Calculated properties

Calculations on AlO₃Y [P3m1] with SevenNet-l3i5 (machine-learned potential) (remark: doubtful: the cell is unstable against strain in DFT) yield a G_Hill of 40.52 GPa, a Hill-averaged Young's modulus of 104.7 GPa, a stiffness matrix element C11 of 248.1 GPa, a stiffness matrix element C12 of 114.3 GPa, a stiffness matrix element C13 of 49.73 GPa and a stiffness matrix element C33 of 59.46 GPa.